- Ti4TaGe3 (space group I4/mcm), (001) surface: r2SCAN meta-GGA work function Φ 3.80 eV
- Nb5Sb4 (space group I4/m), (120) surface: r2SCAN+rVV10 work function Φ 4.67 eV
- Ca$_{3}$Hg (space group Pnma), (011)-oriented surface: r2SCAN meta-GGA work function Φ 2.84 eV
- LiMg$_{2}$Ag (space group Fm$\bar{3}$m), (331)-oriented surface: r2SCAN meta-GGA work function Φ 3.52 eV
- CaPd2F11 (space group I4/mcm), (101) surface, ending in F over F: r2SCAN meta-GGA (remark: The work function lies outside the usual range, so it may be wrong) work function Φ 9.14 eV
- MnFeB (space group C2/m), (110)-oriented surface: r2SCAN meta-GGA work function Φ 4.81 eV
- AuSnSb$_{2}$ (space group I$\bar{4}$2d), (110)-oriented surface, thickness t = 4.5 Å: TASK work function Φ 4.64 eV
- AuAg$_{8}$ (space group I4/mmm), (100)-oriented surface, thickness t = 12.9 Å: GGA-PBEsol work function Φ 4.30 eV
- NdAuGa$_{3}$ (space group I4mm), (100)-oriented surface: r2SCAN meta-GGA work function Φ 4.14 eV
- BaMg$_{2}$AgGa (space group I4mm), (100)-oriented surface, thickness t = 4.7 Å: GGA-PBEsol work function Φ 2.73 eV
- Pt$_{2}$In$_{3}$ (space group P$\bar{3}$m1), (10$\bar{1}$0)-oriented surface, thickness t = 7.9 Å: r2SCAN meta-GGA work function Φ 4.48 eV
- Ca3Ni4Si4 (space group I-43m), (100) surface, ending in 2 Ni over 2 Si: r2SCAN meta-GGA work function Φ 4.93 eV